The (100) surface plane of SrSeO3 (Pnma) (d_slab = 6.2 Å) was studied in HSE06, where its surface energy equals 0.2 J/m².
Within PBEsol, MnPtCu2 (P4/mmm) (at 5 GPa) is found to have a volume change of -2.555 %.
Within r²SCAN+U+rVV10, MnI2 (P-3m1) is found to have a separation of the two highest valence bands in the VBM spin channel of 0.00 eV.
Mg2Cd3Se2Te3 (Imm2) (2 GPa) was studied in PBEsol (remark: doubtful), where its ε_∞ (isotropic average) equals 6.965 and its mean long-wavelength refractive index equals 2.639.
Within r2SCAN, CePdCd (P-62m) is found to have a calculated VBM–CBM gap of 0.0 eV.
La3Pd3Al (Cmcm) was studied in r2SCAN, where its bare intraband plasma frequency ħω_p equals 2.84 eV, its minimum Drude plasma frequency over polarization directions equals 2.17 eV, its energy of the lowest plasmon mode equals 11.11 eV, its plasmonic figure of merit −ε′/ε″ at 633 nm equals 0.52, its solar absorptance of an opaque sample equals 39 % and its T_vis of a 10 nm film equals 35 %.
ordered Sr0.5Ca0.5Cl (R-3m) was studied in HSE06, where its volume per atom equals 37 A^3/atom.
Within r2SCAN, WAl2 (P6422) is found to have a volume per atom of 15 A^3/atom.
Within r2SCAN, AlCr5S8 (F-43m) (at T = 600 K) is found to have a frequency below which phonons contribute 50% of κ_L in 100 nm grains of 76 1/cm and a frequency below which phonons contribute 90% of κ_L in 100 nm grains of 193 1/cm.
RbK2Sn2Br7 (Imm2) was studied in r²SCAN+rVV10, where its E above hull equals 66 meV/atom, its E_coh equals 3.03 eV/atom, its density ρ equals 3.61 g cm⁻³ and its SOC-corrected formation energy equals -1.361 eV/atom.
Within r2SCAN, Fe4InSb12 (Im-3) is found to have a number of electrons in occupied 3d states per Fe atom of 6.9, a normalized first moment of the occupied Fe 3d projected density of states about E_F of -1.98 eV, a number of electrons in occupied 5s states per In atom of 1.7, a normalized first moment of the occupied In 5s projected density of states about E_F of -4.14 eV, a number of electrons in occupied 5p states per In atom of 1.4 and a number of electrons in occupied 5s states per Sb atom of 1.7.
Within r2SCAN, Cr2NiRh2 (C2/m) is found to have a mean atoms-in-molecules (AIM) basin volume for Cr of 10.3 Å^3, a mean atoms-in-molecules (AIM) basin volume for Ni of 11.9 Å^3 and a mean atoms-in-molecules (AIM) basin volume for Rh of 16.0 Å^3.
Ra2BiI (R-3m) was studied in r²SCAN+rVV10, where its splitting of the top two valence bands equals 0.00 eV.
cubic Ba3SnO(100) on a tetragonal InGaAs2(100) [zincblende (110)] substrate was studied in r²SCAN+rVV10 with HSE06 band edges (remark: this method failed a lab check: a barrier's change between two metals on one substrate), where its n-type Schottky barrier height equals -0.09 eV and its p-type Schottky barrier height equals 0.65 eV.
Within DD-r²SCANH, beta-Al2TiO5 (Cmcm) is found to have a calculated minimum direct band gap of 5.956 eV.
Within HSE06, K3Bi2InS6 (R3m) is found to have a calculated minimum direct energy gap of 0.70 eV.
Na2HgPb (F-43m) was studied in r2SCAN, where its volume-normalized absorption cross section of a small nanosphere in water (400–700 nm) equals 13 μm²/μm³ and its volume-normalized absorption cross section of a small nanosphere in water (700–1350 nm) equals 4.9 μm²/μm³.
CaCu6In6 (Immm) was studied in r2SCAN, where its spectral extent of optical hyperbolicity equals 0.00 eV and its average interband contribution to Im(ε) in the 800–2500 nm range equals 49.
Within B3LYP, LiTi2O4 spinel is found to have a calculated VBM–CBM gap of 0.8 eV.
inverse spinel MgIn2O4 (Imma) was studied in r2SCAN, where its density ρ equals 6.03 g cm⁻³, its energy relative to the most stable decomposition products equals 33 meV/atom and its E_coh equals 4.68 eV/atom.
CaCrNpO6 (P-31c) was studied in r²SCAN+U, where its E above hull equals 148 meV/atom and its density ρ equals 5.89 g cm⁻³.
CsNa2Bi (Fm-3m) was studied in HSE06, where its formation energy from the elements equals -0.4 eV/atom.
Zr2TiZnC (P4/mmm) was studied in r2SCAN, where its volume-normalized absorption cross section of a small nanosphere in water (400–700 nm) equals 12 μm²/μm³ and its volume-normalized absorption cross section of a small nanosphere in water (700–1350 nm) equals 4.3 μm²/μm³.
Heusler Cu2TiAl was studied in r2SCAN, where its imaginary part of the interband dielectric function at 0.5 eV equals 4.3, its imaginary part of the interband dielectric function at 0.75 eV equals 13, its imaginary part of the interband dielectric function at 1 eV equals 19, its imaginary part of the interband dielectric function at 1.25 eV equals 22, its imaginary part of the interband dielectric function at 1.5 eV equals 21 and its imaginary part of the interband dielectric function at 2 eV equals 12.